Simulation summary

r2SCAN with HSE06 band edges gives a Mg substitutional on Na in tetragonal Na2Li(NH2)3 [P42/m] (2f position, fractional coordinates 0.5, 0.5, 0.25) a transition level above valence band (+1/0) of 3.96 eV and a transition level below conduction band (+1/0) of 0.03 eV.

hybrid DFT (HSE06) gives a N substitutional on O in monoclinic BaZn2(AsO4)2 [P21/c] (at (0.24, 0.08, 0.82) on a 4e lattice site) a transition level above valence band (+1/0) of 0.88 eV, a transition level below conduction band (+1/0) of 4.32 eV, a transition level above valence band (0/-1) of 2.83 eV and a transition level below conduction band (0/-1) of 2.37 eV.

r2SCAN with HSE06 band edges predicts that an As substitutional on Se in monoclinic GeIrSe [P21] (position 2a, x/a = 0.15, y/b = 0.75, z/c = 0.62) has a transition level above valence band (0/-1) of 0.01 eV and a transition level below conduction band (0/-1) of 1.34 eV.

r2SCAN with HSE06 band edges predicts that H vacancy in In(SeO3)(OH) [P-1] (site 2i at 0.16 0.24 0.39) has a transition level above valence band (+2/+1) of 0.42 eV, a transition level below conduction band (+2/+1) of 4.75 eV, a transition level above valence band (+1/0) of 1.12 eV, a transition level below conduction band (+1/0) of 4.05 eV, a transition level above valence band (0/-1) of 2.00 eV and a transition level below conduction band (0/-1) of 3.17 eV.

r2SCAN+rVV10 with HSE06 band edges gives an Au-on-Y antisite in cubic Y3Au3Bi4 [I-43d] (remark: further charges may be stable) a transition level above valence band (0/-1) of 0.01 eV, a transition level below conduction band (0/-1) of 0.74 eV, a transition level above valence band (-1/-2) of 0.03 eV and a transition level below conduction band (-1/-2) of 0.72 eV.

hybrid DFT (HSE06) predicts that an Al substitutional on Mg in tetragonal ordered Mg0.75Zn0.25O [P4/mmm] (position 1a, x/a = 0, y/b = 0, z/c = 0) has a transition level above valence band (+1/0) of 4.49 eV and a transition level below conduction band (+1/0) of 0.03 eV.

r2SCAN with HSE06 band edges gives N on O's site in BaPd(PO4)2 [C2/m] (site 8j at 0.01 0.26 0.31) a transition level above valence band (+1/0) of 0.40 eV, a transition level below conduction band (+1/0) of 2.20 eV, a transition level above valence band (0/-1) of 2.44 eV and a transition level below conduction band (0/-1) of 0.16 eV.

r2SCAN with HSE06 band edges gives P on Ge's site in chalcopyrite CdGeP2 [I-42d] a transition level above valence band (+1/0) of 1.45 eV, a transition level below conduction band (+1/0) of 0.22 eV, a transition level above valence band (0/-1) of 1.49 eV and a transition level below conduction band (0/-1) of 0.18 eV.

hybrid DFT (HSE06) predicts that a Ca substitutional on Na in orthorhombic Na2PdO2 [Immm] (remark: further charges may be stable) has a transition level above valence band (+1/0) of 2.18 eV and a transition level below conduction band (+1/0) of 0.93 eV.

r2SCAN with HSE06 band edges gives an Al substitutional on Zr in monoclinic K2ZrGe2O7 [C2/c] a transition level above valence band (0/-1) of 2.10 eV and a transition level below conduction band (0/-1) of 3.84 eV.

DD-RSH-CAM predicts that a P-site vacancy in chalcopyrite MgGeP2 (remark: further charges may be stable) has a transition level above valence band (+3/+1) of 0.27 eV, a transition level below conduction band (+3/+1) of 1.95 eV, a transition level above valence band (+1/0) of 0.89 eV, a transition level below conduction band (+1/0) of 1.34 eV, a transition level above valence band (0/-1) of 1.25 eV and a transition level below conduction band (0/-1) of 0.98 eV.

hybrid DFT (HSE06) gives interstitial C in 3C-SiC [F-43m] a transition level above valence band (+2/+1) of 1.05 eV and a transition level below conduction band (+2/+1) of 1.18 eV.

DFT (r2SCAN) gives a Si substitutional on Y in C-type Y2O3 (remark: some electrons of Si_Y(-2) may be the host's own) a transition level above valence band (-1/-2) of 4.70 eV.

hybrid DFT (HSE06) gives the Al-N pair (Al_Hf–N_O) in monoclinic HfO2 [P21/c] (remark: Al_Hf–N_O(+4) has rearranged away from the named sites) a transition level above valence band (+4/+3) of 0.91 eV and a transition level below conduction band (+4/+3) of 4.78 eV.

r2SCAN with HSE06 band edges predicts that a Si substitutional on P in tetragonal BaGe2P2 [P42mc] has a transition level above valence band (0/-1) of 0.56 eV and a transition level below conduction band (0/-1) of 0.70 eV.

DD-RSH-CAM gives Na vacancy in Na3Sn2ClF6 [R-3c] (site 12c at 0 0 0.18) a transition level above valence band (+1/-1) of 2.95 eV and a transition level below conduction band (+1/-1) of 2.89 eV.

DFT (r2SCAN) predicts that a vacancy of Hf next to a vacancy of O in HfZrO4 [Pc] (an ordered alloy) has a transition level above valence band (-2/-3) of 4.14 eV.

hybrid DFT (HSE06) gives the Ga-Ga pair (Ga_Si–Ga_Si) in zinc blende Si0.5Ge0.5 [F-43m] (ordered alloy) a transition level above valence band (0/-1) of 0.10 eV, a transition level below conduction band (0/-1) of 1.00 eV, a transition level above valence band (-1/-2) of 0.31 eV and a transition level below conduction band (-1/-2) of 0.79 eV.

DFT (r2SCAN) gives a Pb substitutional on Ga in glassy InGaZnO4 (site-to-site average) (remark: the same calculation in HSE06 failed its lab check; a learned potential made the glass) a transition level above valence band (+1/0) of 1.22 eV, a transition level above valence band (0/-1) of 0.92 eV and a transition level above valence band (+1/-1) of 1.07 eV.

hybrid DFT (HSE06) gives Cl on O's site next to Mg on Cu's site in Cu2O [Pn-3m] (remark: Cl_O–Mg_Cu(0) can rearrange into a lower defect; Cl_O–Mg_Cu can rearrange into a lower defect) a transition level above valence band (+1/0) of 0.74 eV, a transition level below conduction band (+1/0) of 1.29 eV, a transition level above valence band (0/-1) of 1.76 eV and a transition level below conduction band (0/-1) of 0.27 eV.

hybrid DFT (HSE06) predicts that a H interstitial defect in monoclinic ordered Mg0.5Cd0.5O [Cm] has a transition level above valence band (+1/0) of 2.36 eV and a transition level below conduction band (+1/0) of 0.06 eV.

r2SCAN with HSE06 band edges predicts that a Nd substitutional on Sn in cubic SnS2 [Fd-3m] (remark: further charges may be stable; 4f levels left out) has a transition level above valence band (+1/-1) of 0.50 eV and a transition level below conduction band (+1/-1) of 1.57 eV.

r2SCAN with HSE06 band edges gives an Y-on-Ta antisite in orthorhombic Y3TaO7 [C2221] a transition level above valence band (-1/-2) of 1.30 eV and a transition level below conduction band (-1/-2) of 3.85 eV.

hybrid DFT (HSE06) gives a Cu-on-Al antisite in chalcopyrite CuAlSe2 a transition level above valence band (0/-1) of 0.45 eV, a transition level below conduction band (0/-1) of 1.83 eV, a transition level above valence band (-1/-2) of 1.15 eV and a transition level below conduction band (-1/-2) of 1.13 eV.

r2SCAN+rVV10 with HSE06 band edges predicts that a Cl substitutional on Se in monoclinic Ba2P2Se6 [P21/c] (at (0.15, 0.2, 0.96) on a 4e lattice site) has a transition level above valence band (0/-1) of 1.53 eV and a transition level below conduction band (0/-1) of 1.60 eV.

r2SCAN with HSE06 band edges gives a Ta-site vacancy in trirutile MgTa2O6 a transition level above valence band (0/-4) of 1.52 eV, a transition level below conduction band (0/-4) of 2.88 eV, a transition level above valence band (-4/-5) of 1.57 eV and a transition level below conduction band (-4/-5) of 2.83 eV.

hybrid DFT (HSE06) predicts that a Ru interstitial defect in alpha-Al2O3 (remark: further charges may be stable) has a transition level above valence band (+1/0) of 6.29 eV, a transition level below conduction band (+1/0) of 1.81 eV, a transition level above valence band (0/-2) of 6.56 eV, a transition level below conduction band (0/-2) of 1.54 eV, a transition level above valence band (-2/-4) of 8.02 eV and a transition level below conduction band (-2/-4) of 0.07 eV.

hybrid DFT (HSE06) predicts that Zr vacancy in CuInZrSe3 [Cmcm] has a transition level above valence band (0/-1) of 0.00 eV, a transition level below conduction band (0/-1) of 0.79 eV, a transition level above valence band (-1/-2) of 0.00 eV, a transition level below conduction band (-1/-2) of 0.79 eV, a transition level above valence band (-2/-3) of 0.00 eV and a transition level below conduction band (-2/-3) of 0.79 eV.

r2SCAN with HSE06 band edges predicts that S on Zn's site in Hg2ZnS3 [Cmc21] (remark: further charges may be stable) has a transition level above valence band (+3/+2) of 0.13 eV, a transition level below conduction band (+3/+2) of 1.12 eV, a transition level above valence band (+2/+1) of 0.43 eV, a transition level below conduction band (+2/+1) of 0.82 eV, a transition level above valence band (+1/0) of 0.83 eV and a transition level below conduction band (+1/0) of 0.43 eV.

r2SCAN+rVV10 with HSE06 band edges gives a Sn substitutional on Sb in monoclinic YSbSe3 [P21/m] a transition level above valence band (+1/0) of 0.12 eV, a transition level below conduction band (+1/0) of 1.21 eV, a transition level above valence band (0/-1) of 0.33 eV and a transition level below conduction band (0/-1) of 1.01 eV.

r2SCAN with HSE06 band edges predicts that a B-site vacancy in tetragonal Ca2SiB2O7 [P-421m] (remark: further charges may be stable) has a transition level above valence band (+2/+1) of 0.18 eV, a transition level below conduction band (+2/+1) of 7.54 eV, a transition level above valence band (+1/0) of 1.65 eV, a transition level below conduction band (+1/0) of 6.07 eV, a transition level above valence band (0/-1) of 2.08 eV and a transition level below conduction band (0/-1) of 5.65 eV.

hybrid DFT (HSE06) predicts that Mg on Al's site in CH10AlFN2O6P2 [Cmcm] (remark: further charges may be stable) has a transition level above valence band (0/-1) of 0.93 eV and a transition level below conduction band (0/-1) of 6.41 eV.